DFT results

At the GGA-PBEsol level, barium titanate (space group Amm2, No. 38) shows a volume of the conventional unit cell (Z = 2) of 127.5 Å³. According to LDA, As1 La1 Mg1 O1 (space group P4/nmm, No. 129) has a unit cell volume of 155.7 Å³, a number of atoms in the cell of 8 and a volume per atom of 19.47 Å³. According to r²SCAN, W2RuCo2Si4 (space group P3m1) has a cell volume (Z = 1) of 129.6 Å³ and a volume per atom of 14.40 Å³. At the PET-OMat-S (machine-learned potential) level, Al4 Sn1 (space group R-3m, No. 166) shows a unit cell volume (hexagonal axes, 15 atoms) of 287.9 Å³ and a volume per atom of 19.19 Å³. According to LDA, ordered PbGe0.75Sn0.25 (space group R3m, No. 160) has a unit-cell volume (hexagonal axes) of 778.0 Å³, a number of atoms in the cell of 24 and a volume per atom of 32.42 Å³. At the r2SCAN+rVV10 level, Ba1 Hg2 O4 Sr1 (space group P-3m1, No. 164) shows a cell volume V of 172.3 Å³ and a number of atoms in the cell of 8. According to GGA-PBEsol, Ag2 Au3 Pd4 Sn3 (space group P-3m1, No. 164) has a unit cell volume (12 atoms) of 205.7 Å³ and a volume per atom of 17.15 Å³. According to r²SCAN, PrPd3Be2 (space group C2/m) has a volume of the conventional unit cell (36 atoms) of 571.0 Å³. According to LAK, Ta2Cu2Si2AsP (space group P4mm) has a unit cell volume of 118.9 Å³ and a number of formula units Z of 1. At the SevenNet-0 (machine-learned potential) level, Ga1 Mn1 Pt1 (space group P63/mmc, No. 194) shows a volume of the unit cell of 90.58 Å³ and a number of formula units Z of 2. According to PBEsol+D3, InGa2N3 (space group P63mc) has a unit cell volume of 152.6 Å³ and a number of atoms in the cell of 12. At the GGA-PBEsol level, alpha-Al2O3 (space group R-3c) shows a unit cell volume (hexagonal axes, Z = 6) of 256.9 Å³ and a volume per atom of 8.564 Å³.